First-principles data

| Formula | Space group | Functional | Remark | Net magnetic moment [μB/formula unit] |
|---|---|---|---|---|
| NiSc$_{2}$S$_{4}$ | C2/m | HSE12 | not the ground state | 0.00 |
| Cu3Mn2O6 | P-1 | r2SCAN+rVV10 | - | 5.00 |
| Ti7Rh9 | Pm-3m | PBE | - | 0.00 |
| DyGa$_{2}$ | P6/mmm | r2SCAN | 4f moments left out | 0.00 |
| Ac$_{2}$ReO$_{6}$ | P2$_{1}$/c | r2SCAN | - | 0.00 |
| LaRu4B4 | P42/n | PBE | - | 0.00 |
| Y$_{2}$TiSiO$_{7}$ | Cm | r2SCAN | - | 0.00 |
| Y2ScO3Cl3 | C2/m | r2SCAN | - | 0.00 |
| Sc$_{6}$Ti$_{3}$C$_{7}$ | P$\bar{3}$1m | r2SCAN | the magnetic order is undecided | 2.02 |
| FePt$_{8}$ | I4/mmm | HSE06 | - | 7.41 |
| SnGeF$_{6}$ | R$\bar{3}$ | r2SCAN+rVV10 | - | 0.00 |
| Ti$_{2}$WFe$_{3}$ | P4/mmm | r2SCAN | doubtful; another spin order may be lower | 2.79 |
| BeGeW$_{2}$Te$_{6}$ | P312 | r2SCAN+rVV10 | - | 0.00 |
| KCuSe | P21/c | r2SCAN+rVV10 | - | 0.00 |
| Na$_{2}$WF$_{7}$ | C2/c | r2SCAN+U | - | 0.00 |
| NaOs2Cl6 | C2/m | r2SCAN | - | 0.00 |